Within r2SCAN meta-GGA, C2 Nb1 V1 (P-6m2) is found to have a bulk modulus of 245 GPa. Within RPBE, Rh(111) at −2% strain, 320 °C, 10000 Pa is found to have a lowest exchange energy with the second layer of 0.00 eV, a barrier of O + H of 1.17 eV and a barrier of OH + H of 0.78 eV. Within r2SCAN meta-GGA, UGa2 (P6/mmm) is found to have a density of 9.82 g/cm³, an energy above competing phases of -36 meV/atom, a cohesive energy of 4.10 eV/atom and a states at Fermi level of 0.64 per eV per atom. In the lab, UGa2 (P6/mmm) shows a density of 10.3 g/cm³ (AlB2 type, 298 K, X-ray density, X-ray diffraction). Within r²SCAN+rVV10, La4 Si1 Te3 (I4/mmm) is found to have a volume of 33 Å³ per atom.